Simulation summary

r²SCAN run on PbO in No. 39 finished: magnetic moment = 0.00 μB per formula unit
GGA-PBE run on Mn3Pt in No. 221 (remark: not the ground state) finished: magnetic moment = 1.79 μB per formula unit
r2SCAN+U run on Ca16MnV15O48 in No. 2 finished: magnetic moment = 12.0 μB per formula unit
PBE+U run on Gd3Ni2Au in No. 62 (remark: another spin order may be lower) finished: magnetic moment = 22.09 μB per formula unit
r²SCAN run on SrZr2RuSb in No. 129 finished: magnetic moment = 0.00 μB per formula unit
r²SCAN run on Ho3N2Se in P63/mmc (remark: 4f moments left out) finished: magnetic moment = 0.00 μB per formula unit
r2SCAN+rVV10 run on Sc5GeTe4 in No. 87 finished: magnetic moment = 0.00 μB per formula unit
PBEsol+SOC run on MnTl12 in No. 204 (remark: another spin order may be lower) finished: magnetic moment = 3.91 μB per formula unit
r²SCAN run on MnNi2Pt in No. 119 finished: magnetic moment = 0.00 μB per formula unit
r²SCAN run on Heusler Ni2MnSn in Fm-3m finished: magnetic moment = 4.45 μB per formula unit
r²SCAN run on Gd3AlO6 in No. 36 (remark: the magnetic order is undecided) finished: magnetic moment = 7.0 μB per formula unit
GGA-PBE run on Ba2YbF6 in No. 164 finished: magnetic moment = 0.00 μB per formula unit
r²SCAN run on CaPd2As2 in No. 139 finished: magnetic moment = 0.00 μB per formula unit
r²SCAN run on Cu3MnSe4 in P-43m finished: magnetic moment = 2.0 μB per formula unit
r²SCAN run on BaP2TeO8 in C2 finished: magnetic moment = 0.00 μB per formula unit
HSE run on CuAlSeS in No. 9 finished: magnetic moment = 0.00 μB per formula unit
r²SCAN run on FeCoSb2O8 in No. 44 (remark: another spin order may be lower) finished: magnetic moment = 1.00 μB per formula unit
optB86b-vdW run on CoCu in No. 187 finished: magnetic moment = 1.42 μB per formula unit
r²SCAN run on Mg2ZnP2 in No. 164 finished: magnetic moment = 0.00 μB per formula unit
r2SCAN+rVV10 run on Cs2CoSe2 in No. 72 finished: magnetic moment = 0.00 μB per formula unit
r2SCAN+U run on HgMnF6 in No. 148 finished: magnetic moment = 3.00 μB per formula unit
r²SCAN run on Au5Sn in No. 155 finished: magnetic moment = 0.00 μB per formula unit
r2SCAN+rVV10 run on InBi in Pnma finished: magnetic moment = 0.00 μB per formula unit
r²SCAN run on K5Th2F13 in No. 38 finished: magnetic moment = 0.00 μB per formula unit